Simulation summary

We ran PBEsol with spin–orbit coupling on TiPdPtAu (I-4m2) and found that its phonon energy at which the cumulative resistivity at 77 K reaches 50% of its total is 15 meV.